* SrGd2O4(100)/Al4C3(0001) junction: r2SCAN+rVV10 with HSE06 band edges (remark: 4f levels left out) valence-band offset (SrGd2O4 minus Al4C3) -1.48 eV, conduction-band offset (SrGd2O4 minus Al4C3) 1.47 eV
* Cs3Ca2Br7 [I4/mmm]: HSE06 calculated energy gap 5.63 eV
* LiBeN [P2_1/c], H in an interstitial position (H_i), at the chemical potential limit most favorable to the defect: r2SCAN with HSE06 band edges defect formation energy at mid-gap 1.34 eV
* Mg6GaGe2 [Immm]: r²SCAN magnitude of e²qQ/h at the Ge site 5.86 MHz, highest-frequency Ge NQR line 0.946 MHz
* AgTiS2 [R-3m]: r²SCAN electric field gradient V_zz at Ag -16.7 ×10²¹ V/m², (V_xx − V_yy)/V_zz at the Ag site 0.00, electric field gradient V_zz at Ti -3.06 ×10²¹ V/m², (V_xx − V_yy)/V_zz at the Ti site 0.00, magnitude of e²qQ/h at the Ti site 18.3 MHz, highest-frequency Ti NQR line 3.92 MHz
* RuBe2 [P63/mmc]: r²SCAN avg. Bader vol. (Ru) 19.1 Å3, avg. Bader vol. (Be) 2.3 Å3
* YAgAu4Al2 [R-3m]: r²SCAN width of the photon-energy range with hyperbolic dispersion 0.00 eV, average interband ε₂ between 800 and 2500 nm 50
* RbGdSe2 [P6_3/mmc]: r2SCAN+rVV10 calculated direct band gap 2.33 eV
* PdPtAgAl [P4mm]: r²SCAN mean Bader effective charge Q_B of Pd -0.97 e, mean Bader effective charge Q_B of Pt -1.31 e, mean Bader effective charge Q_B of Ag 0.13 e, mean Bader effective charge Q_B of Al 2.14 e
* CaSeO4 [I41/amd]: r²SCAN CBM effective mass 0.54 mₑ
* Rb2NaLiSe2 [P-4m2]: PBEsol second-order elastic constant C13 16.62 GPa, second-order elastic constant C33 33.28 GPa, second-order elastic constant C44 10.20 GPa, ν_VRH 0.278, longitudinal sound speed in the polycrystalline material 3.306 km/s, transverse wave speed c_T in a polycrystalline solid 1.833 km/s
* monoclinic thulium niobate: HSE06 ΔE_f -3.32 eV per atom
* NiCu2Al6 [Immm]: r²SCAN density of states at the Fermi level 0.33 per eV per atom
* Sr2Ni4GaGe3 [P-4m2]: r²SCAN (remark: metallic, and in good metals electrons carry most of the heat) Pugh's ratio B/G 2.32, longitudinal sound velocity v_L 4.69 km/s, shear wave velocity 2.45 km/s, Debye velocity 2.75 km/s, T_Debye 316 K, minimum lattice thermal conductivity κ_min 0.80 W m-1 K-1
* DyCu2Si2 [I4/mmm]: r²SCAN mean Bader effective charge Q_B of Dy 1.60 e, mean Bader effective charge Q_B of Cu -0.32 e, mean Bader effective charge Q_B of Si -0.48 e
* Sr2MgBiSb [Cmc2_1]: r2SCAN+rVV10 and r2SCAN maximum thickness-shear electromechanical coupling coefficient k² 16.2 %, thin-film piezo coefficient e31f (max.) 0.96 C m⁻², highest figure of merit for piezoelectric energy harvesting 5.9 GPa
* Na6OBr4 [R-3c]: r²SCAN magnitude of e²qQ/h at the O site 0.907 MHz, highest-frequency O NQR line 0.272 MHz
* ZnRhF5 [C2/c], Al dopant on a Zn site (Al_Zn), at the chemical potential limit most favorable to the defect: r2SCAN with HSE06 band edges (remark: further charges may be stable) defect formation energy at mid-gap 0.91 eV
* MgAl2Te4 [I-4]: r²SCAN powder SHG coefficient 23.7 pm/V, d_max for E(2ω) ∥ E(ω) 32.4 pm/V, Miller's ratio 0.155 pm/V
* Sc4RhCu2Al [R-3m]: r²SCAN density of states at the Fermi level 0.61 per eV per atom
* PbBiO2F [P2_1/m], [001] axis strained uniaxially by +1.5%: SevenNet-l3i5 (machine-learned potential) cell volume per atom 19.1 Å3/atom
* CaPdGa3 [I4mm]: r²SCAN unscreened free-electron (Drude) plasma energy 6.27 eV, smallest principal Drude plasma energy ħω_p 6.17 eV, lowest bulk plasmon energy 13.22 eV, −Re(ε)/Im(ε) at a wavelength of 633 nm 0.97, solar absorptance of an opaque sample 31 %, luminous transmittance of a 10 nm thick film 30 %
* YRuO4 [P21/c]: r²SCAN maximum spin moment within an atomic sphere 1.37 Bohr magnetons, energy of the lowest competing magnetic order relative to the lowest altermagnetic order -1.3 meV per magnetic atom
* Zr4Rh [Cc]: r²SCAN density of states at the Fermi level 0.91 per eV per atom